## orthorhombic Cr2Ru3V3 in No. 71
r2SCAN results
convex hull distance ΔE_hull: 53 meV per atom
atomization energy per atom: 5.18 eV per atom
total DOS at the Fermi energy: 0.76 per eV per atom
unrenormalized Sommerfeld coefficient γ0: 14.40 mJ/(mol K²)
crystallographic density Dx: 8.75 g/cm³